- tetrataenite (FeNi): EAM (force field) cell volume 20.64 Å³, number of formula units Z 1
- PtRuMn2 (I4/mmm): PBE cell volume V (Z = 2) 108.6 Å³
- NbVC2 (P-6m2): PBE cell volume V 42.00 Å³, number of formula units Z 1
- C8H6Cl2N2 (Pca21): rVV10 conventional cell volume 792.6 Å³, number of atoms in the cell 72
- TiMoC2 (R-3m): r2SCAN conventional cell volume (hexagonal axes) 122.0 Å³, number of atoms in the cell 12
- SnAl2In (Fm-3m): r2SCAN unit cell volume (16 atoms) 350.2 Å³, volume per atom 21.89 Å³
- MoWSe6 (P4/mmm): PET-OMAD-S (machine-learned potential) conventional cell volume 232.8 Å³, number of formula units Z 1
- Ir3ThSi2 (P6/mmm): r2SCAN+rVV10 unit cell volume (6 atoms) 99.00 Å³, volume per atom 16.50 Å³
- Ti2Mn3Ge (P63/mmc): r2SCAN unit cell volume (12 atoms) 170.0 Å³, volume per atom 14.17 Å³
- lanthanum yttriate (LaYO3) (Cm): r2SCAN volume of the conventional unit cell (30 atoms) 460.8 Å³
- ZrPbTe4 (Cmc21): PBE+D3(BJ) unit cell volume (Z = 4) 743.3 Å³
- barium tellurite (BaTeO3) (Pnma): r2SCAN cell volume V 387.4 Å³, number of formula units Z 4
- Al2Fe2TbB (P4/mmm): r2SCAN unit cell volume (Z = 1) 88.02 Å³
- InRuMg (Amm2): r2SCAN volume of the conventional unit cell (12 atoms) 204.3 Å³
- RuCo3 (P-6m2): PBEsol unit-cell volume 44.85 Å³, number of formula units Z 1
- titanium(IV) oxide (TiO2) (Fd-3m): MACE-MPA-0 (machine-learned potential) cell volume V 596.9 Å³, number of atoms in the cell 24